Calculations on MnSn2F6 (C2/c) with r²SCAN+U+rVV10 yield a volume of the unit cell (36 atoms) of 607.0 Å³ and a volume per atom of 16.86 Å³.

With r2SCAN, we obtain for GaAl3 (Pmmm) a volume of the unit cell (4 atoms) of 64.68 Å³.

Calculations on scandium hafnium oxide (Sc₂HfO) (P6₃/mmc) with OFR2 yield a volume of the unit cell of 134.4 Å³ and a number of atoms in the cell of 8.

Calculations on the Ni-Ag-Cu compound NiAgCu₂ (P4mm) with PBE yield a volume of the unit cell (Z = 1) of 52.55 Å³.